Simulation summary

r²SCAN+SOC run on hexagonal InLaO₃ [P6₃cm] finished: SOC-induced valence-band spin splitting = 0.00 meV, conduction band spin-splitting energy = 0.00 meV
PBEsol run on orthorhombic Ga₂ZnIr₂Co₂Fe [Imma] finished: magnetic moment = 0.59 μB/atom
r2SCAN run on orthorhombic CsCNSe(1 0 0) slab [Pnma], d_slab = 12.1 Å finished: specific surface energy = 0.14 J m⁻²
r²SCAN+rVV10 run on tetragonal MgF₂(110)/cubic NbFeSb(110) interface finished: W_sep = 0.53 J m⁻², shortest film–substrate distance = 2.28 Å, interface dipole potential = 0.62 eV
r²SCAN+rVV10 run on orthorhombic UPtCsSe₃ [Cmcm] finished: DOS-weighted average of E − EF over occupied U 5f states = -0.80 eV, number of electrons in occupied 4p states per Se atom = 4.4, DOS-weighted average of E − EF over occupied Se 4p states = -3.20 eV
r²SCAN+rVV10 run on tetragonal NH₄AlF₄ [P4₂/mbc] finished: heat of formation = -2.18 eV per atom
r2SCAN run on triclinic Co₂YB₂ [P-1] finished: heat of formation = -0.48 eV per atom
r²SCAN+rVV10 run on orthorhombic PtRb₂S₂ [Immm] finished: ΔE_hull = 0.0 meV/atom, atomization energy per atom = 3.89 eV per atom, density = 5.54 g/cm3, SOC-corrected formation energy = -1.094 eV per atom
HSE06@PBE run on CaMg2Sb2 [P-3m1], +3% biaxial strain in the (0001) plane finished: theoretical direct band gap = 1.367 eV
r²SCAN+U run on K2Mn2(P2O7)F2 [Pbcn] finished: mh* along c = 4.2 m_0
r2SCAN run on monoclinic NbAlCa₂O₆ [C2/m] finished: ΔE_hull = 9 meV/atom, atomization energy per atom = 6.40 eV per atom, density = 4.43 g/cm3
r²SCAN+rVV10 run on rhombohedral PtP₂S₆ [R3] finished: maximum phonon frequency = 597 cm-1, highest zone-center longitudinal optical phonon frequency = 597 cm-1, first moment of the normalized phonon density of states = 282 cm-1, θD (from mean phonon frequency) = 542 K, width of the largest phonon bandgap = 102 cm-1, zero-point energy = 52.5 meV/atom
PBEsol run on rhombohedral Ga₂Mg₃O₆ [R3m] finished: C33 = 244.9 GPa, C44 = 49.15 GPa, νH = 0.358, polycrystalline longitudinal sound velocity = 7.148 km s⁻¹, polycrystalline shear wave velocity = 3.366 km s⁻¹, θD from elastic constants = 505.2 K
r²SCAN0 run on zinc-blende CdS [F-43m] finished: T_Debye = 224 K [lab value: CdS (P63mc): Debye temperature 219 K]
r2SCAN run on SrLaPd2P2 [P-3m1] finished: free-carrier plasma energy without interband screening = 3.67 eV, minimum unscreened ħω_p over polarizations = 0.56 eV, lowest bulk plasmon energy = 13.86 eV, solar absorptance αs (opaque) = 56 %, daylight transmittance of a 10 nm film = 41 %, width of the hyperbolic region = 0.70 eV
r2SCAN run on hexagonal Sn₃Pd₂RhLa₃ [P-62m] finished: bulk modulus K = 92 GPa
r²SCAN+rVV10 with HSE06 band edges run on orthorhombic GaSc₃Te₆ [Cmc2₁], Hᵢ defect, in the growth regime where the defect forms most readily finished: formation energy at the VBM for charge state +1 = 1.21 eV, formation energy at the VBM for charge state -1 = 1.66 eV
r2SCAN run on monoclinic ZnMgSe₂ [Cm] finished: a-axis length = 21.45 Å, lattice parameter b = 4.099 Å, c lattice constant = 6.684 Å
r²SCAN+rVV10 run on cubic AlCoMn₂ [F-43m], W_Co defect, 1 in every 8 substituted (remark: doubtful) finished: energy of substitution = 1.03 eV
r²SCAN+SOC run on monoclinic Cu₃RbS₂ [C2/m], conduction-band electrons (remark: The undoped crystal's own electrons and holes change the coefficient by 10 μV/K or more up to 10¹⁸ per cm³ at 900 K, and the second set's often at heavier doping and lower temperature too. Those values hang on the gap, and on giving electrons and holes the same relaxation time. r2SCAN usually makes a gap too narrow. HSE06 gives these bands a gap of 1.54 eV) finished: peak relaxation-time-normalized power factor at 600 K with S at least 100 μV K⁻¹ in absolute value = 5.8 ×10¹⁰ W/(m K² s), peak relaxation-time-normalized power factor at 900 K with S at least 100 μV K⁻¹ in absolute value = 14 ×10¹⁰ W/(m K² s)
r²SCAN with HSE06 band edges run on tetragonal Mo₃Y₂O₁₂ [P-42₁m], V_O defect, 8f site at (0.04, 0.81, 0.1) (remark: further charges may be stable) finished: 300 K emission peak width (FWHM) for capture of a VBM hole by the +1 charge state = 0.73 eV
r2SCAN run on monoclinic ScRbAs₂O₇ [P2₁/c] finished: mean Rb Bader volume = 27.1 Å^3, mean Sc Bader volume = 8.4 Å^3, mean As Bader volume = 7.9 Å^3, mean O Bader volume = 17.1 Å^3
r2SCAN run on Bi2ScO4Cl [P4/mmm] finished: number of electrons in occupied 6s states per Bi atom = 1.7, occupied Bi 6s band center relative to the valence band maximum = -8.24 eV, number of electrons in occupied 6p states per Bi atom = 1.4, occupied Bi 6p band center relative to the valence band maximum = -3.60 eV, number of electrons in occupied 3d states per Sc atom = 1.1, occupied Sc 3d band center relative to the valence band maximum = -2.92 eV
PBEsol run on monoclinic Cr₃Rb₃TeS₅ [Cm] finished: average volume per atom = 22.2 Å³/atom